Computed values

Mg2 O3 Zn1 (P-3m1); r²SCAN; average self-force constant of Mg 185 N/m; average self-force constant of Zn 144 N/m; average self-force constant of O 181 N/m
O1 Sc2 Si2 Y2 (I4/mmm); r²SCAN; reflectance at 450 nm 38 %; reflectance at 550 nm 48 %; reflectance at 633 nm 45 %; reflectance at 650 nm 44 %
F8 Li2 Na1 Pb1 (P2/m); r²SCAN; volume per atom 12 Å^3/atom
Hf2AlN MAX phase (P63/mmc); r²SCAN; rigidity modulus 120 GPa; Young's modulus E 290 GPa; Poisson ratio 0.21; theoretical density 10.6 g/cm^3; modulus of hydrostatic compression 166 GPa; universal elastic anisotropy index 0.08